Computed values

crystal & symmetry & method & result \\
\hline
triclinic CrMn₂O₆W & P1 & r²SCAN+U & volume of the conventional unit cell 111.9 Å³; number of atoms in the cell 10 \\
tetragonal La₄PdTl₁₂ & P4/mmm & r²SCAN & conventional cell volume (Z = 1) 474.3 Å³; volume per atom 27.90 Å³ \\
L12 Pt₃Zr & - & rSCAN & unit cell volume 65.17 Å³; number of formula units Z 1 \\
orthorhombic NbRu₇ & Fmm2 & GFN1-xTB (tight binding) & cell volume V 458.8 Å³; number of atoms in the cell 32 \\